{"formula": "Y3SnAs4", "sg": "Pm-3m", "xc": "DFT (LDA)", "cell volume [Å³]": 186.4, "number of atoms in the cell": 8}
{"formula": "KTlI2", "sg": "R3m", "xc": "DFT-HSE06", "cell volume (hexagonal axes, 12 atoms) [Å³]": 548.0}
{"formula": "Rb3SbSeTe3", "sg": "R3m", "xc": "DFT-PBEsol", "cell volume (hexagonal axes) [Å³]": 954.2, "number of atoms in the cell": 24, "volume per atom [Å³]": 39.76}
{"formula": "PdNiBi2", "sg": "P-3m1", "xc": "MACE-MPA-0 (machine-learned potential)", "cell volume [Å³]": 85.71, "number of atoms in the cell": 4, "volume per atom [Å³]": 21.43}
{"formula": "YAgSe", "sg": "Pnma", "xc": "r2SCAN+rVV10", "cell volume (Z = 4) [Å³]": 282.7, "volume per atom [Å³]": 23.56}
{"formula": "As4S4TeSe", "sg": "Imm2", "xc": "PET-MAD-S 1.6+D3(BJ) (machine-learned potential)", "cell volume [Å³]": 559.4, "number of formula units Z": 2, "volume per atom [Å³]": 27.97}
{"formula": "Ga5P3As2", "sg": "R3m", "xc": "PET-OMat-S (machine-learned potential)", "cell volume (hexagonal axes, 30 atoms) [Å³]": 660.0}
{"formula": "calcite-type InBO3", "xc": "AM05", "cell volume (hexagonal axes) [Å³]": 320.3, "number of formula units Z": 6}